Simulation summary

PET-OMat (a learned potential that was trained on PBE), at its own relaxed structure and not DFT's predicts that Heusler Mn2VGa (space group Fm-3m) has a formation enthalpy of -0.23 eV/atom.
r²SCAN+U predicts that rhombohedral Co2O24P6TeTi3 (space group No. 146) has a 15 component of the elastic stiffness tensor in Voigt notation of 3.2 GPa.
PBEsol gives CsRbI2 (space group P4/mmm) a lowest optical-branch frequency at the BZ center (negative for an imaginary mode) of 41.10 cm⁻¹, an average electronic part of the relative permittivity of 3.435, a directionally averaged long-wavelength refractive index of 1.853 and an optical birefringence (extraordinary minus ordinary) of 0.002.
r²SCAN predicts that hexagonal AgS (space group No. 194) has an interband ε_2 at 0.5 eV of 12, an interband ε_2 at 0.75 eV of 3.3, an interband ε_2 at 1 eV of 0.97, an interband ε_2 at 1.25 eV of 0.33, an interband ε_2 at 1.5 eV of 0.63 and an interband ε_2 at 2 eV of 3.7.
r²SCAN gives YMgB5O10 (space group P21/c) an E_above_hull of 0.0 meV atom⁻¹, a cohesion energy of 6.74 eV/atom and a D_calc of 3.60 g/cc.
HSE06 + SOC predicts that valence-band holes in orthorhombic MgN4Sr2W (space group No. 59) has a Seebeck coefficient (1e+18 cm⁻³ doping, 300 K) of 618 μV K⁻¹, a Seebeck coefficient (1e+19 cm⁻³ doping, 300 K) of 423 μV K⁻¹, a Seebeck coefficient (1e+20 cm⁻³ doping, 300 K) of 246 μV K⁻¹ and a Seebeck coefficient (1e+21 cm⁻³ doping, 300 K) of 112 μV K⁻¹.
r²SCAN gives tetragonal B2GeTa5 (space group No. 140) a volume-specific absorption cross-section σ_abs/V of a small sphere in H₂O (400–700 nm) of 13 μm²/μm³ and a volume-specific absorption cross-section σ_abs/V of a small sphere in H₂O (700–1350 nm) of 4.4 μm²/μm³.
r²SCAN predicts that rhombohedral chromium sesquiselenide (space group No. 148) has a L* value of 67, an a* of -3, a CIELAB b* of -1 and a chroma C* of 3.
r²SCAN predicts that orthorhombic CoLaN3 (space group No. 65) has a nearest-neighbour N–N distance of 1.22 Å, a nearest-neighbour bond length d(Co–N) of 1.83 Å and a nearest-neighbour bond length d(La–N) of 2.55 Å.
r²SCAN predicts that orthorhombic CoInMg (space group No. 47) has a volume scaling exponent of the magnetic moment of 1.34 and a B of 69.7 GPa.
r²SCAN gives Re deposited on GaP(110) an interfacial energy of 1.27 J/m².
r²SCAN gives trigonal INaNiO6 (space group No. 149) (T/K = 600) a lattice thermal conductivity κ_L of 5.8 W/m·K, a lattice thermal conductivity κ_l in the absence of isotopic disorder of 5.9 W/m·K, a lattice thermal conductivity at a crystallite size of 100 nm of 4.7 W/m·K, a lattice contribution to the thermal diffusivity of 1.9 mm²/s, a volumetric heat capacity at constant volume of 3.09 MJ/(m³ K) and a heat-capacity-weighted anharmonic linewidth-to-frequency ratio in percent of 2.5.
BEEF-vdW predicts that rhombohedral Al3Ca2Pd (space group No. 166) has a DOS near E_F (about ±0.4 eV) of 0.486 states/eV per atom.
r²SCAN predicts that Sc4Zr5 (space group I4/mmm) has an average Sc Bader charge of 0.97 e and an average Zr Bader charge of -0.77 e.
r²SCAN predicts that monoclinic Li2MnNpS4 (space group No. 10) has a magnetic moment per atom of 0.00 μB/atom.
r²SCAN predicts that orthorhombic Ag4In4Sr3 (space group No. 71) has a 11 component of the elastic stiffness tensor in Voigt notation of 77.6 GPa, a 12 component of the elastic stiffness tensor in Voigt notation of 42.2 GPa, a 13 component of the elastic stiffness tensor in Voigt notation of 22.7 GPa, a 22 component of the elastic stiffness tensor in Voigt notation of 72.7 GPa, a 23 component of the elastic stiffness tensor in Voigt notation of 32.3 GPa and a 33 component of the elastic stiffness tensor in Voigt notation of 85.0 GPa.